First-principles data

| compound | space group | theory | computed difference between the minimum direct gap and the fundamental gap with the TASK functional [eV] |
|---|---|---|---|
| Zn₄OSe₃ | P4̄3m | TASK | 0.00 |
| WBeN₂ | P6₃mc | TASK | 0.11 |
| normal spinel magnesium thioindate | - | TASK | 0.00 |
| CaBeAlCN | P3m1 | TASK | 1.32 |
| ordered LiHf₀.₅Zr₀.₅CoSi | P4̄m2 | TASK | 0.24 |